Simulation summary

| Formula | Symmetry | Method | Resistivity times mean free path along worst axis [×10⁻¹⁶ Ω m²] |
|---|---|---|---|
| Al3Ir2NiTi3 | P-62m, hexagonal | DFT-r2SCAN | 147 |
| Pd3Bi2Se | C2/c | DFT-r2SCAN | 34.8 |
| Tb2FeGa8 | P4/mmm | DFT-r2SCAN | 23.4 |
| GaAgLa | Imm2, orthorhombic | DFT-r2SCAN | 38.1 |